DFT results

Calculations on Ga(SO4)F (P-1) (temp. 600 K) with DFT-r2SCAN yield an a-axis lattice thermal conductivity of 2.5 W m⁻¹ K⁻¹, a phonon thermal conductivity along b of 1.9 W m⁻¹ K⁻¹ and a lattice thermal conductivity along [001] of 2.1 W m⁻¹ K⁻¹.
With r²SCAN+rVV10, we obtain for YAlSe3 (Pm) (temp. 600 K) a lattice thermal conductivity (kL) of 0.93 W m⁻¹ K⁻¹, a κ_lat without phonon-isotope scattering of 0.93 W m⁻¹ K⁻¹, a phonon thermal conductivity κph in grains of size 100 nm of 0.82 W m⁻¹ K⁻¹, a lattice contribution to the thermal diffusivity of 0.63 mm²/s, an isochoric heat capacity Cv of 1.46 MJ/(m³ K) and an anharmonic linewidth/frequency (heat-capacity-weighted, %) of 6.2.